First-principles data

orthorhombic tridymite (SiO$_2$) (C222$_1$)
functional: MACE-MPA-0 (machine-learned potential)
conventional cell volume (Z = 8): 379.2 Å³
volume per atom: 15.80 Å³

pyrite-type CoPS
functional: PBEsol
volume of the unit cell (12 atoms): 152.4 Å³
volume per atom: 12.70 Å³

Ba$_8$AgP$_5$ (P1)
functional: r²SCAN+rVV10
unit-cell volume (28 atoms): 937.7 Å³

Al$_2$SeS (R3m)
functional: LDA
conventional cell volume (hexagonal axes, 12 atoms): 269.0 Å³